{"formula": "CuTh2(PO4)3", "sg": "C2/c", "xc": "DFT (r2SCAN)", "molar heat capacity at constant volume at 50 K [J/(mol K)]": 65, "molar heat capacity at constant volume at 100 K [J/(mol K)]": 146, "molar heat capacity at constant volume at 200 K [J/(mol K)]": 243, "molar heat capacity at constant volume at 298 K [J/(mol K)]": 304, "molar heat capacity at constant volume at 600 K [J/(mol K)]": 392, "molar heat capacity at constant volume at 1000 K [J/(mol K)]": 425}
{"formula": "MnHfSe4", "sg": "P2/m", "xc": "r2SCAN+rVV10", "molar heat capacity at constant volume at 50 K [J/(mol K)]": 51.0, "molar heat capacity at constant volume at 100 K [J/(mol K)]": 102.6, "molar heat capacity at constant volume at 200 K [J/(mol K)]": 134.4, "molar heat capacity at constant volume at 298 K [J/(mol K)]": 142.2, "molar heat capacity at constant volume at 600 K [J/(mol K)]": 147.6, "molar heat capacity at constant volume at 1000 K [J/(mol K)]": 148.8}
{"formula": "tolbachite (CuCl2)", "sg": "C2/m", "xc": "r2SCAN+rVV10", "molar heat capacity at constant volume at 50 K [J/(mol K)]": 23.4, "molar heat capacity at constant volume at 100 K [J/(mol K)]": 45.3, "molar heat capacity at constant volume at 200 K [J/(mol K)]": 63.9, "molar heat capacity at constant volume at 298 K [J/(mol K)]": 69.3, "molar heat capacity at constant volume at 600 K [J/(mol K)]": 73.5, "molar heat capacity at constant volume at 1000 K [J/(mol K)]": 74.4, "observed": "heat capacity = 71.88 J/(mol K) (298 K)"}
{"formula": "Lu2Cu2O5", "sg": "Pna21", "xc": "DFT (r2SCAN)", "molar heat capacity at constant volume at 50 K [J/(mol K)]": 36.0, "molar heat capacity at constant volume at 100 K [J/(mol K)]": 82.8, "molar heat capacity at constant volume at 200 K [J/(mol K)]": 148.5, "molar heat capacity at constant volume at 298 K [J/(mol K)]": 181.8, "molar heat capacity at constant volume at 600 K [J/(mol K)]": 211.5, "molar heat capacity at constant volume at 1000 K [J/(mol K)]": 219.6}
{"formula": "Hf2FeNiBi2", "sg": "I-42d", "xc": "DFT (r2SCAN)", "molar heat capacity at constant volume at 50 K [J/(mol K)]": 49.8, "molar heat capacity at constant volume at 100 K [J/(mol K)]": 102.0, "molar heat capacity at constant volume at 200 K [J/(mol K)]": 134.4, "molar heat capacity at constant volume at 298 K [J/(mol K)]": 142.2, "molar heat capacity at constant volume at 600 K [J/(mol K)]": 147.6, "molar heat capacity at constant volume at 1000 K [J/(mol K)]": 148.8}
{"formula": "MgGa2SiAs4", "sg": "I-42m", "xc": "DFT (r2SCAN)", "molar heat capacity at constant volume at 50 K [J/(mol K)]": 49.6, "molar heat capacity at constant volume at 100 K [J/(mol K)]": 107.2, "molar heat capacity at constant volume at 200 K [J/(mol K)]": 163.2, "molar heat capacity at constant volume at 298 K [J/(mol K)]": 180.8, "molar heat capacity at constant volume at 600 K [J/(mol K)]": 194.4, "molar heat capacity at constant volume at 1000 K [J/(mol K)]": 197.6}
{"formula": "BaCdS2", "sg": "Pnma", "xc": "r2SCAN+rVV10", "molar heat capacity at constant volume at 50 K [J/(mol K)]": 39.2, "molar heat capacity at constant volume at 100 K [J/(mol K)]": 68.4, "molar heat capacity at constant volume at 200 K [J/(mol K)]": 88.8, "molar heat capacity at constant volume at 298 K [J/(mol K)]": 94.4, "molar heat capacity at constant volume at 600 K [J/(mol K)]": 98.4, "molar heat capacity at constant volume at 1000 K [J/(mol K)]": 99.2}
{"formula": "BiNi2FeO6", "sg": "R3", "xc": "r2SCAN+U", "molar heat capacity at constant volume at 50 K [J/(mol K)]": 22, "molar heat capacity at constant volume at 100 K [J/(mol K)]": 73, "molar heat capacity at constant volume at 200 K [J/(mol K)]": 155, "molar heat capacity at constant volume at 298 K [J/(mol K)]": 196, "molar heat capacity at constant volume at 600 K [J/(mol K)]": 234, "molar heat capacity at constant volume at 1000 K [J/(mol K)]": 244}
{"formula": "Mg4V2O9", "sg": "P-3c1", "xc": "DFT (r2SCAN)", "molar heat capacity at constant volume at 50 K [J/(mol K)]": 20, "molar heat capacity at constant volume at 100 K [J/(mol K)]": 81, "molar heat capacity at constant volume at 200 K [J/(mol K)]": 202, "molar heat capacity at constant volume at 298 K [J/(mol K)]": 272, "molar heat capacity at constant volume at 600 K [J/(mol K)]": 342, "molar heat capacity at constant volume at 1000 K [J/(mol K)]": 362}
{"formula": "chalcopyrite AgGaSe2", "xc": "r2SCAN+rVV10", "molar heat capacity at constant volume at 50 K [J/(mol K)]": 40.8, "molar heat capacity at constant volume at 100 K [J/(mol K)]": 70.0, "molar heat capacity at constant volume at 200 K [J/(mol K)]": 90.0, "molar heat capacity at constant volume at 298 K [J/(mol K)]": 95.2, "molar heat capacity at constant volume at 600 K [J/(mol K)]": 98.4, "molar heat capacity at constant volume at 1000 K [J/(mol K)]": 99.2}
{"formula": "BaPr2PdO5", "sg": "P4/mbm", "xc": "DFT (r2SCAN)", "molar heat capacity at constant volume at 50 K [J/(mol K)]": 45.9, "molar heat capacity at constant volume at 100 K [J/(mol K)]": 104.4, "molar heat capacity at constant volume at 200 K [J/(mol K)]": 163.8, "molar heat capacity at constant volume at 298 K [J/(mol K)]": 189.9, "molar heat capacity at constant volume at 600 K [J/(mol K)]": 214.2, "molar heat capacity at constant volume at 1000 K [J/(mol K)]": 220.5}
{"formula": "Na3Co2SbO6", "sg": "C2/m", "xc": "r2SCAN+U", "molar heat capacity at constant volume at 50 K [J/(mol K)]": 25, "molar heat capacity at constant volume at 100 K [J/(mol K)]": 95, "molar heat capacity at constant volume at 200 K [J/(mol K)]": 194, "molar heat capacity at constant volume at 298 K [J/(mol K)]": 241, "molar heat capacity at constant volume at 600 K [J/(mol K)]": 282, "molar heat capacity at constant volume at 1000 K [J/(mol K)]": 293}
{"formula": "FeCrIrO6", "sg": "P-31c", "xc": "r2SCAN+U", "molar heat capacity at constant volume at 50 K [J/(mol K)]": 18.9, "molar heat capacity at constant volume at 100 K [J/(mol K)]": 59.4, "molar heat capacity at constant volume at 200 K [J/(mol K)]": 127.8, "molar heat capacity at constant volume at 298 K [J/(mol K)]": 167.4, "molar heat capacity at constant volume at 600 K [J/(mol K)]": 207.0, "molar heat capacity at constant volume at 1000 K [J/(mol K)]": 217.8}
{"formula": "Cu2SnS2", "sg": "Pm", "xc": "DFT (r2SCAN)", "molar heat capacity at constant volume at 50 K [J/(mol K)]": 54.0, "molar heat capacity at constant volume at 100 K [J/(mol K)]": 85.0, "molar heat capacity at constant volume at 200 K [J/(mol K)]": 110.0, "molar heat capacity at constant volume at 298 K [J/(mol K)]": 117.5, "molar heat capacity at constant volume at 600 K [J/(mol K)]": 123.0, "molar heat capacity at constant volume at 1000 K [J/(mol K)]": 124.0}
{"formula": "Ti3SnO8", "sg": "P2", "xc": "DFT (r2SCAN)", "molar heat capacity at constant volume at 50 K [J/(mol K)]": 18, "molar heat capacity at constant volume at 100 K [J/(mol K)]": 70, "molar heat capacity at constant volume at 200 K [J/(mol K)]": 167, "molar heat capacity at constant volume at 298 K [J/(mol K)]": 220, "molar heat capacity at constant volume at 600 K [J/(mol K)]": 275, "molar heat capacity at constant volume at 1000 K [J/(mol K)]": 290}
{"formula": "Li3LaAs2", "sg": "P-3m1", "xc": "DFT (r2SCAN)", "molar heat capacity at constant volume at 50 K [J/(mol K)]": 34.8, "molar heat capacity at constant volume at 100 K [J/(mol K)]": 78.0, "molar heat capacity at constant volume at 200 K [J/(mol K)]": 118.8, "molar heat capacity at constant volume at 298 K [J/(mol K)]": 133.8, "molar heat capacity at constant volume at 600 K [J/(mol K)]": 145.2, "molar heat capacity at constant volume at 1000 K [J/(mol K)]": 148.2}
{"formula": "BaSr4O5", "sg": "C2/m", "xc": "DFT (r2SCAN)", "molar heat capacity at constant volume at 50 K [J/(mol K)]": 54, "molar heat capacity at constant volume at 100 K [J/(mol K)]": 133, "molar heat capacity at constant volume at 200 K [J/(mol K)]": 203, "molar heat capacity at constant volume at 298 K [J/(mol K)]": 226, "molar heat capacity at constant volume at 600 K [J/(mol K)]": 243, "molar heat capacity at constant volume at 1000 K [J/(mol K)]": 247}
{"formula": "Ni3Se4O10Cl2", "sg": "C2/m", "xc": "r2SCAN+U", "molar heat capacity at constant volume at 50 K [J/(mol K)]": 78, "molar heat capacity at constant volume at 100 K [J/(mol K)]": 188, "molar heat capacity at constant volume at 200 K [J/(mol K)]": 312, "molar heat capacity at constant volume at 298 K [J/(mol K)]": 372, "molar heat capacity at constant volume at 600 K [J/(mol K)]": 441, "molar heat capacity at constant volume at 1000 K [J/(mol K)]": 462}
{"formula": "Be3(PO4)2·2H2O", "sg": "C2/c", "xc": "DFT (r2SCAN)", "molar heat capacity at constant volume at 50 K [J/(mol K)]": 25, "molar heat capacity at constant volume at 100 K [J/(mol K)]": 78, "molar heat capacity at constant volume at 200 K [J/(mol K)]": 173, "molar heat capacity at constant volume at 298 K [J/(mol K)]": 247, "molar heat capacity at constant volume at 600 K [J/(mol K)]": 361, "molar heat capacity at constant volume at 1000 K [J/(mol K)]": 412}
{"formula": "monoclinic K3NaCr2O8", "xc": "DFT (r2SCAN)", "molar heat capacity at constant volume at 50 K [J/(mol K)]": 85, "molar heat capacity at constant volume at 100 K [J/(mol K)]": 162, "molar heat capacity at constant volume at 200 K [J/(mol K)]": 234, "molar heat capacity at constant volume at 298 K [J/(mol K)]": 270, "molar heat capacity at constant volume at 600 K [J/(mol K)]": 319, "molar heat capacity at constant volume at 1000 K [J/(mol K)]": 337}
{"formula": "AgSbF6", "sg": "R-3", "xc": "DFT (r2SCAN)", "molar heat capacity at constant volume at 50 K [J/(mol K)]": 58.4, "molar heat capacity at constant volume at 100 K [J/(mol K)]": 99.2, "molar heat capacity at constant volume at 200 K [J/(mol K)]": 144.0, "molar heat capacity at constant volume at 298 K [J/(mol K)]": 166.4, "molar heat capacity at constant volume at 600 K [J/(mol K)]": 189.6, "molar heat capacity at constant volume at 1000 K [J/(mol K)]": 196.0}
{"formula": "TeSe5", "sg": "C2", "xc": "r2SCAN+rVV10", "molar heat capacity at constant volume at 50 K [J/(mol K)]": 69.6, "molar heat capacity at constant volume at 100 K [J/(mol K)]": 112.8, "molar heat capacity at constant volume at 200 K [J/(mol K)]": 138.0, "molar heat capacity at constant volume at 298 K [J/(mol K)]": 144.0, "molar heat capacity at constant volume at 600 K [J/(mol K)]": 148.2, "molar heat capacity at constant volume at 1000 K [J/(mol K)]": 149.4}
{"formula": "BiScO4", "sg": "P2/c", "xc": "DFT (r2SCAN)", "molar heat capacity at constant volume at 50 K [J/(mol K)]": 15.6, "molar heat capacity at constant volume at 100 K [J/(mol K)]": 45.0, "molar heat capacity at constant volume at 200 K [J/(mol K)]": 91.8, "molar heat capacity at constant volume at 298 K [J/(mol K)]": 115.8, "molar heat capacity at constant volume at 600 K [J/(mol K)]": 139.8, "molar heat capacity at constant volume at 1000 K [J/(mol K)]": 145.8}
{"formula": "orthorhombic Sc2W3O12", "xc": "DFT (r2SCAN)", "molar heat capacity at constant volume at 50 K [J/(mol K)]": 76, "molar heat capacity at constant volume at 100 K [J/(mol K)]": 160, "molar heat capacity at constant volume at 200 K [J/(mol K)]": 262, "molar heat capacity at constant volume at 298 K [J/(mol K)]": 314, "molar heat capacity at constant volume at 600 K [J/(mol K)]": 382, "molar heat capacity at constant volume at 1000 K [J/(mol K)]": 408}